DFT results

1. tristrontium tungstate (Sr3WO6) (R-3), Li-on-Sr substitution, growth conditions giving the lowest defect formation energy: r2SCAN with HSE06 band edges charge-state +1 formation energy (E_F at the VB maximum) 1.48 eV, charge-state 0 formation energy (E_F at the VB maximum) 1.65 eV, charge-state -1 formation energy (E_F at the VB maximum) 3.25 eV
2. ZrNi6Zn5 (P2/m): DFT-r2SCAN ε″ (interband, 0.5 eV) 69, ε″ (interband, 0.75 eV) 45, ε″ (interband, 1 eV) 35, ε″ (interband, 1.25 eV) 29, ε″ (interband, 1.5 eV) 27, ε″ (interband, 2 eV) 21
3. α-nickel molybdate (C2/m): PBEsol+U wavenumber of the most intense infrared band 571 cm^-1, intensity of the strongest infrared line 1832 km/mol, ΣI_IR 5157 km/mol, highest polar longitudinal optical phonon frequency 1013 cm^-1
4. Ba2LaNbO6 (C2/m): SevenNet-l3i5+D3(BJ) (machine-learned potential) Voigt–Reuss–Hill shear modulus 42.68 GPa, Young's modulus E in the Hill approximation 114.8 GPa, Hill-averaged Poisson ratio 0.344, longitudinal wave speed c_L in a polycrystal 5.423 km s⁻¹, isotropic aggregate V_S 2.642 km s⁻¹, Debye characteristic temperature from elastic data 348.1 K
5. Hf2TiSe4S2 (P-1): r2SCAN+D3(BJ) (remark: doubtful) conduction-band effective mass 0.61 m_e
6. Rb2TaOCl5 (I4mm): r2SCAN+rVV10 shifted to the HSE06 gap RI (long-wavelength limit) 1.78, electronic contribution to the dielectric constant 3.17, n at 589 nm 1.82, Δn (long-wavelength limit) 0.020, Δn at 589 nm 0.032, Abbe number V_d 29
7. fcc Au(111) deposited on tetragonal CuInS2(101): r2SCAN+rVV10 minimum interfacial distance 2.44 Å, interface dipole potential -0.111 eV
8. Ba3Cu2Zn2Sb4 (P-3m1): r2SCAN+rVV10 absorption cross section per unit volume of a small sphere in water from 400 to 700 nm 12 μm²/μm³, absorption cross section per unit volume of a small sphere in water from 700 to 1350 nm 1.0 μm²/μm³
9. Ni5Rh2Zn (Fmmm): DFT-r2SCAN mean atomic volume 11.8 Å3/atom
10. largely disordered LaRe on a HfO2 substrate, interfacial oxygen 2 nm⁻²: DFT-r2SCAN (remark: a learned potential made the glass) work function of the separated electrode 2.818 eV, work of separation W_sep without relaxation 3.702 J/m^2
11. Sr6YFe(BO3)6 (R-3): r2SCAN+U E_above_hull 0.0 meV per atom, mass density 4.31 g/cm^3
12. CsNa2BO3 (Pmmn), n-type carriers: HSE06 + spin-orbit coupling Seebeck coefficient at 900 K and a carrier concentration of 1e+18 cm⁻³ -529 μV/K, Seebeck coefficient at 900 K and a carrier concentration of 1e+19 cm⁻³ -332 μV/K, Seebeck coefficient at 900 K and a carrier concentration of 1e+20 cm⁻³ -151 μV/K
13. Ti2AgCu (P4mm): DFT-HSE06 (remark: without LO-TO splitting) maximum zone-center phonon frequency (no LO-TO splitting) 314 cm^-1
14. yttrium pyrogermanate (Y2Ge2O7) (P21/m): DFT-HSE06 computed band gap 5.62 eV
15. Sr2PtSbO6 (C2/m), at 600 K: DFT-r2SCAN phonon frequency below which 50% of the heat is carried for a grain size of 100 nm 69 cm^-1, phonon frequency below which 90% of the heat is carried for a grain size of 100 nm 328 cm^-1
16. Ge2BiSbSe5 (Cm), uniaxial [100] strain of -0.5%: DFT-PBEsol lowest zone-centre optic mode frequency (negative when imaginary) -44.55 cm^-1
17. YSc2PtGa3Ge2 (Amm2): DFT-r2SCAN elastic shear modulus 44.3 GPa, E-modulus 116 GPa, transverse contraction ratio 0.30, mass density 7.35 g/cm^3, bulk modulus of elasticity 97.4 GPa, universal anisotropy index (5G_V/G_R + K_V/K_R − 6) 1.4
18. ZrIrP (Pnma): DFT-r2SCAN mass density 11.32 g/cm^3, E_coh 6.66 eV atom⁻¹, N(E_F) 0.133 per eV per atom
19. MgLaCuZn (F-43m): PET-MAD-S 1.6 (machine-learned potential) Voigt–Reuss–Hill shear modulus 14.70 GPa, Young's modulus E in the Hill approximation 40.42 GPa, elastic stiffness coefficient c11 73.74 GPa, elastic stiffness coefficient c12 43.99 GPa, elastic stiffness coefficient c44 14.58 GPa, Hill-averaged Poisson ratio 0.375
20. Ca2Mo3O8 (P-1): r2SCAN+U magnetization M 0.15 μ_B/atom
21. Ba8SrCa2 (C2/m): DFT-r2SCAN bulk modulus B_0 10 GPa
22. Bi4V2O11 (P-1), Ni-on-vanadium substitution: r2SCAN with HSE06 band edges transition level (0/+2) above E_v 0.85 eV, transition level (0/+2) below E_c 2.45 eV, transition level (-2/0) above E_v 1.31 eV, transition level (-2/0) below E_c 1.99 eV
23. Sc2Co3Cu4 (Fmmm): DFT-r2SCAN mean atomic volume 13.3 Å3/atom
24. Sr2YMnS5 (Cmc21), temperature: 300 K: DFT-r2SCAN cubic force at classical thermal amplitudes (% of harmonic) 21, percentage share of four-phonon interactions in the scattering of heat-conducting phonons 10, percent of lattice heat conduction due to interband phonon tunneling 14
25. nickel sulfate (NiSO4) (Cmcm): vdW-DF-cx Ni spin magnetic moment m_s 1.56 Bohr magnetons; vs lab value: ordered moment 2.1 μB (orthorhombic, for Ni, 4.2 K)
26. FePt2Cd (P4/mmm): DFT-r2SCAN computed E_g (with SOC) 0.00 eV
27. CrSn (P212121): DFT-r2SCAN magnetization M 0.00 μ_B/atom
28. indium vanadate-V, Co-on-In substitution, growth conditions giving the lowest defect formation energy: r2SCAN with HSE06 band edges (remark: further charges may be stable) charge-state +3 formation energy (E_F at the VB maximum) -1.61 eV, charge-state +1 formation energy (E_F at the VB maximum) -0.12 eV, charge-state 0 formation energy (E_F at the VB maximum) 0.96 eV, charge-state -1 formation energy (E_F at the VB maximum) 2.74 eV
29. Zr6C3ON2 (C2/m): DFT-r2SCAN elastic constant C46 -3.4 GPa
30. CuNbSe2 (P63mc): DFT-r2SCAN ε″ (interband, 0.5 eV) 0.00, ε″ (interband, 0.75 eV) 0.00, ε″ (interband, 1 eV) 0.07, ε″ (interband, 1.25 eV) 5.1, ε″ (interband, 1.5 eV) 20, ε″ (interband, 2 eV) 14
31. Hf2Ti2P (P-3m1): PBEsol+DMFT largest long-lived d-shell local moment in the paramagnetic state 0.275 Bohr magnetons, instantaneous d-shell moment (maximum over sites) 1.694 Bohr magnetons, quasiparticle mass enhancement factor m*/m_b 1.225
32. RbAgFe2Cl8 (C2/m): r2SCAN+U+rVV10 enthalpy of formation -1.18 eV atom⁻¹